Simulation summary

Q: What does HSE06 hybrid DFT give for Y4Ir2AgAuC2 (space group I4/mmm, tetragonal) (remark: doubtful: the cell and its end members may not have kept one structure)?
A: The ΔE_mix vs. P4/mmm Y2IrAuC and P4/mmm Y2IrAgC is -1.050 meV per atom.